Compound & Symmetry & Case & Theory & Remark & Result \\
\hline
orthorhombic NaBaGaS3 & Pnma, no. 62 & - & r²SCAN & - & band center ε_3p − E_VBM of occupied S states -1.68 eV \\
cubic Mg2Pt6B & Fm-3m, no. 225 & - & r²SCAN & - & rigidity modulus 63.6 GPa; Young modulus 173 GPa; transverse contraction ratio 0.36; theoretical density 15.5 g/cm^3; bulk modulus −V(∂P/∂V) 204 GPa; universal elastic anisotropy (AU) 0.00 \\
monoclinic RbPrSiTe4 & P2_1/m, no. 11 & - & HSE & 4f levels left out & calculated band gap Eg 1.56 eV \\
hexagonal K6MgO4 & P6_3mc, no. 186 & - & r²SCAN & without LO-TO splitting & maximum zone-center phonon frequency (no LO-TO splitting) 464 cm^-1 \\
monoclinic CuZn5 & Cm, no. 8 & - & r²SCAN & - & second-order elastic constant C46 -7.6 GPa \\
orthorhombic Ru2CuAl3 & Cmmm, no. 65 & - & BEEF-vdW & - & D(E) averaged from about 0.2 eV below to about 0.2 eV above EF 0.332 states/eV per atom \\
orthorhombic hafnia & Pca2_1, no. 29 & La on the Hf site (La_Hf) & r²SCAN & - & acceptor ionization energy (0/-1) 0.15 eV \\
rhombohedral LaHBrF & R-3m, no. 166 & - & r²SCAN + spin-orbit coupling & - & valence-band spin-splitting energy 0.00 meV; spin-splitting coefficient αVB 0.00 eV Å; CB spin splitting 0.00 meV; conduction-band spin-splitting constant α 0.00 eV Å \\
orthorhombic Y2NiSn4 & Amm2, no. 38 & - & r²SCAN & metallic, and in good metals electrons carry most of the heat & K/G 2.07; longitudinal sound velocity vL 4.12 km/s; vt 2.24 km/s; mean sound speed 2.50 km/s; TD 258 K; minimum lattice thermal conductivity 0.58 W/(m K) \\
MgMnNiRh & F-43m & - & r²SCAN & - & ΔEf -0.34 eV/atom \\
orthorhombic Sc6Mg5Bi & Cmmm, no. 65 & - & r²SCAN & - & average Bader volume of Sc 17.7 Å3; average Bader volume of Mg 25.6 Å3; average Bader volume of Bi 44.2 Å3 \\
monoclinic Sr5Ti2N6 & C2/c, no. 15 & - & r²SCAN & - & average Bader volume of Sr 19.3 Å3; average Bader volume of Ti 8.8 Å3; average Bader volume of N 21.0 Å3 \\
Bi2MgHfO6 & R3 & electrons & HSE06 + spin-orbit coupling & - & peak τ-scaled power factor σS²/τ at 300 K 9.6 ×10¹⁰ W/(m K² s); peak τ-scaled power factor σS²/τ at 600 K 23 ×10¹⁰ W/(m K² s); peak τ-scaled power factor σS²/τ at 900 K 33 ×10¹⁰ W/(m K² s) \\
tetragonal Ca4Zr3TaV8O32 & I-42m, no. 121 & - & r²SCAN & - & atomic volume 12.4 A^3/atom \\
cubic Fr2NaDyI6 & Fm-3m, no. 225 & - & r²SCAN+rVV10 & 4f levels left out & calculated band gap Eg 3.63 eV \\
monoclinic VMoCoAgZnSi & Pm, no. 6 & - & r²SCAN & - & theoretical density 8.07 g/cm^3; E_hull (compound itself excluded from the hull) 163 meV/atom; cohesive energy 4.17 eV/atom; electronic DOS g(EF) 0.42 per eV per atom \\
monoclinic Rb2AgHg & P2_1/m, no. 11 & - & r²SCAN & - & average QTAIM charge of Rb 0.67 e; average QTAIM charge of Ag -0.73 e; average QTAIM charge of Hg -0.61 e \\
3R-MoSe2 & R3m & at 300 K & r²SCAN+rVV10 & - & cubic anharmonicity of the forces at classical thermal amplitudes as a percentage of the harmonic term 12; 4ph percentage of the scattering rate of heat-carrying modes 2; coherence contribution to lattice thermal conductivity in percent 0.00 \\
orthorhombic AgInTeS4 & Imma, no. 74 & - & r²SCAN & - & hole effective mass along the b axis 0.84 mₑ; hole mass along the a-axis 2.3 mₑ; effective mass of holes in the c direction 3.6 mₑ \\
monoclinic Sc6Si2SeS3 & C2/m, no. 12 & - & HSE & - & calculated band gap Eg 0.00 eV \\
tetragonal GeSi3 (101) & P-4m2, no. 115 & terminated by 2 Si, with GeSi beneath, from the bulk band edges & HSE & - & surface EA 4.14 eV \\
orthorhombic HoCo5P3 & Pnma, no. 62 & - & r²SCAN & - & average Bader volume of Ho 13.5 Å3; average Bader volume of Co 10.4 Å3; average Bader volume of P 13.9 Å3 \\
rhombohedral Sr4CeTh3P8 & R-3m, no. 166 & - & r²SCAN+rVV10 & - & in-plane (ab) electron effective mass 20 mₑ; electron mass parallel to the c-axis 20 mₑ \\
triclinic LaB2O4Cl & P-1, no. 2 & - & r²SCAN & - & √⟨u_a²⟩ of La at 298 K 0.074 Å; rms displacement of La along the b axis at 298 K 0.075 Å; root-mean-square displacement of lanthanum along the c axis at 298 K 0.087 Å; √⟨u_a²⟩ of B at 298 K 0.070 Å; rms displacement of B along the b axis at 298 K 0.072 Å; root-mean-square displacement of boron along the c axis at 298 K 0.104 Å \\
MnRhSe4 & P2/m & - & r²SCAN+rVV10 & - & theoretical density 6.58 g/cm^3 \\
TbNi10Si2 & P4/nmm & - & r²SCAN & - & optical reflectivity R at 450 nm 60 %; optical reflectivity R at 550 nm 61 %; optical reflectivity R at 633 nm 60 %; optical reflectivity R at 650 nm 61 % \\
antifluorite potassium sulphide & - & - & r²SCAN + spin-orbit coupling & - & r2SCAN-calculated gap including spin-orbit effects 2.78 eV \\
orthorhombic CdSnAsP & I2_12_12_1, no. 24 & interstitial N (N_i) & r²SCAN+rVV10, against HSE06's band edges & - & defect donor level below the conduction band edge 0.45 eV; deepest defect level measured from the nearest band edge 0.30 eV \\
tetragonal AuScTe2 & P-42_1m, no. 113 & - & r²SCAN+rVV10 shifted to the HSE06 gap & - & n∞ 3.85; optical dielectric constant 14.8; RI at 589 nm 5.27; birefringence Δn at long wavelengths 0.325; birefringence at 589 nm 1.110; direct absorption onset at α = 1 μm⁻¹ 0.75 eV \\
monoclinic PbTi2O6 & C2/m, no. 12 & Sb on the Pb site (Sb_Pb) & r²SCAN with HSE06 band edges & - & no. of unpaired e⁻ (charge +1) 0.00; no. of unpaired e⁻ (charge 0) 1 \\
tetragonal Sc4MgRh3 & P4/mmm, no. 123 & - & r²SCAN & - & interband contribution to ε2 at 3 eV 12; interband contribution to ε2 at 5 eV 9.9 \\
monoclinic C2H4P4 & Cc, no. 9 & at 3 GPa & r²SCAN+D3(BJ) & without LO-TO splitting & maximum zone-center phonon frequency (no LO-TO splitting) 3119 cm^-1 \\